DFT results

Compound & Space group & Functional & Unit cell volume (hexagonal axes) [Å³] & Number of atoms in the cell \\
\hline
LiMn3CrO8 & R3m & r2SCAN+U & 406.8 & 39 \\